{"formula": "AgCuAl", "sg": "Cc", "xc": "PET-OMat-S (machine-learned potential)", "lowest optical phonon frequency at Γ (imaginary shown as negative) [cm⁻¹]": 79.02}
{"formula": "ZnAl2SnN4", "sg": "Pm", "xc": "DFT (PBEsol)", "lowest optical phonon frequency at Γ (imaginary shown as negative) [cm⁻¹]": 109.6}
{"formula": "SrAgCu2", "sg": "R-3m", "xc": "MACE-MPA-0 (machine-learned potential)", "lowest optical phonon frequency at Γ (imaginary shown as negative) [cm⁻¹]": 57.30}
{"formula": "VRh", "sg": "P2/m", "case": "+1% biaxial strain in the (001) plane", "xc": "DFT (PBEsol)", "lowest optical phonon frequency at Γ (imaginary shown as negative) [cm⁻¹]": 115.9}
{"formula": "Ba4La2AlInO2", "sg": "I4/mmm", "xc": "MACE-MPA-0 (machine-learned potential)", "lowest optical phonon frequency at Γ (imaginary shown as negative) [cm⁻¹]": -94.14}
{"formula": "Ba2BiTaO6", "sg": "R-3", "case": "-2% biaxial strain in the (10-10) plane", "xc": "r2SCAN meta-GGA", "lowest optical phonon frequency at Γ (imaginary shown as negative) [cm⁻¹]": 72.65, "mean electronic dielectric constant ε_∞": 5.176, "long-wavelength refractive index n_∞ averaged over polarisation directions": 2.275}
{"formula": "BI3", "sg": "P63/m", "case": "at 2 GPa", "xc": "HSE06+D3", "lowest optical phonon frequency at Γ (imaginary shown as negative) [cm⁻¹]": 34.27}
{"formula": "WSTe", "sg": "R3m", "case": "under 1 GPa", "xc": "rev-vdW-DF2", "lowest optical phonon frequency at Γ (imaginary shown as negative) [cm⁻¹]": 151.7, "κ_l,avg (300 K) [W/(m·K)]": 28.60, "κ_L (⊥ c, 300 K) [W/(m·K)]": 40.55, "κ_L,c(300 K) [W/(m·K)]": 4.687, "Tr(κ_L)/3 at 300 K with zero isotopic mass variance [W/(m·K)]": 30.36}
{"formula": "Fe7Ga", "sg": "I4/mmm", "case": "+3% biaxial strain in the (110) plane, other dimensions held", "xc": "r2SCAN meta-GGA", "lowest optical phonon frequency at Γ (imaginary shown as negative) [cm⁻¹]": 131.3}
{"formula": "HfTi2SiC4", "sg": "P3m1", "xc": "SevenNet-0 (machine-learned potential)", "remark": "doubtful: it relaxed to a cell whose proportions differ from the given one's by over 8%", "lowest optical phonon frequency at Γ (imaginary shown as negative) [cm⁻¹]": 94.82}
{"formula": "Hg3SSeTe", "sg": "Imm2", "xc": "PET-OMat-S (machine-learned potential)", "lowest optical phonon frequency at Γ (imaginary shown as negative) [cm⁻¹]": 18.03}
{"formula": "Sc3Bi2Se", "sg": "Immm", "xc": "r2SCAN meta-GGA", "lowest optical phonon frequency at Γ (imaginary shown as negative) [cm⁻¹]": 52.42}
{"formula": "Ir3PtCu4", "sg": "P4/mmm", "xc": "DFT (PBEsol)", "lowest optical phonon frequency at Γ (imaginary shown as negative) [cm⁻¹]": 52.29, "ρ_ab (phonon-limited, 300 K) [uOhm cm]": 16.16, "phonon-limited electrical resistivity ρ_c at 300 K [uOhm cm]": 29.64, "electron-phonon coupling strength λ": 0.585, "electronic MFP λ_e (T = 300 K) [nm]": 3.503}
{"formula": "BeHgCdTe3", "sg": "Imm2", "xc": "MACE-MPA-0 (machine-learned potential)", "lowest optical phonon frequency at Γ (imaginary shown as negative) [cm⁻¹]": 26.81}
{"formula": "Ca2MgN2", "sg": "C2/m", "case": "+1% biaxial strain in the (001) plane", "xc": "r2SCAN meta-GGA", "lowest optical phonon frequency at Γ (imaginary shown as negative) [cm⁻¹]": 143.9}
{"formula": "CaZrIr2", "sg": "P4/mmm", "xc": "DFT (PBEsol)", "lowest optical phonon frequency at Γ (imaginary shown as negative) [cm⁻¹]": 88.25, "ρ_ab (phonon-limited, 300 K) [uOhm cm]": 5.081, "phonon-limited electrical resistivity ρ_c at 300 K [uOhm cm]": 3.997, "electron-phonon coupling strength λ": 0.106, "electronic MFP λ_e (T = 300 K) [nm]": 35.55}
{"formula": "Sc2RhNi", "sg": "P4/mmm", "case": "in the Sc2RhPd lattice", "xc": "DFT (PBEsol)", "lowest optical phonon frequency at Γ (imaginary shown as negative) [cm⁻¹]": 112.8}
{"formula": "TiCuAl4", "sg": "I4/mmm", "xc": "DFT (PBEsol)", "lowest optical phonon frequency at Γ (imaginary shown as negative) [cm⁻¹]": 24.04}
{"formula": "Cu2Te2Se", "sg": "R-3m", "xc": "PET-MAD-S 1.6 (machine-learned potential)", "lowest optical phonon frequency at Γ (imaginary shown as negative) [cm⁻¹]": -71.36}
{"formula": "K3ClBr2", "sg": "P-3m1", "case": "under 1 GPa", "xc": "DFT (PBEsol)", "lowest optical phonon frequency at Γ (imaginary shown as negative) [cm⁻¹]": 63.45, "mean electronic dielectric constant ε_∞": 2.612, "long-wavelength refractive index n_∞ averaged over polarisation directions": 1.616, "Δn (n_e − n_o)": -0.003}
{"formula": "spinel magnesium scandium selenide", "sg": "Fd-3m", "xc": "MACE-MPA-0 (machine-learned potential)", "lowest optical phonon frequency at Γ (imaginary shown as negative) [cm⁻¹]": 60.01}
{"formula": "TaRuNiCu", "sg": "Pmmm", "case": "-2.4% (001) biaxial strain", "xc": "HSE06 hybrid DFT", "lowest optical phonon frequency at Γ (imaginary shown as negative) [cm⁻¹]": 124.8}
{"formula": "ordered In0.8Ga0.2As", "sg": "I-4", "xc": "r2SCAN meta-GGA", "lowest optical phonon frequency at Γ (imaginary shown as negative) [cm⁻¹]": 64.88}
{"formula": "MoN2F4", "sg": "P-1", "case": "at 4 GPa", "xc": "rVV10", "lowest optical phonon frequency at Γ (imaginary shown as negative) [cm⁻¹]": 41.31}